Computed values

FeCoNi$_{6}$ (Cmcm, no. 63) by PBEsol → a-axis lattice constant 4.918 angstrom, length of lattice vector b 13.91 angstrom, lattice parameter c 4.916 angstrom, ρ$_{calc}$ 9.224 g/cc, average nearest-neighbor distance ⟨d$_{NN}$⟩ 2.440 angstrom, d$_{min}$(Ni–first shell) 2.432 angstrom
SrGaIrO$_{6}$ (P312, no. 149) by r2SCAN → d ln μ/d ln V of the magnetic moment μ 0.05, inverse volume compressibility 91.4 GPa
bismuth orthoniobate (C2/c, no. 15) by r2SCAN → ratio of bulk to shear moduli (K/G) 1.69, longitudinal speed of sound 5.23 km/s, transverse speed of sound 3.01 km/s, average sound velocity 3.34 km/s, θ$_{D}$ 413 K, theoretical minimum κ$_{L}$ 1.1 W/mK
CuGeF$_{6}$ (P$\bar{1}$, no. 2) by r2SCAN → mean on-site interatomic force constant (IFC) for Cu 215 N/m, mean on-site interatomic force constant (IFC) for Ge 575 N/m, mean on-site interatomic force constant (IFC) for F 161 N/m